Simulation summary

r2SCAN+rVV10 predicts that Rb2CuRhF6 (rubidium copper rhodium fluoride) in Fm-3m has a cell volume (40 atoms) of 563.6 Å³.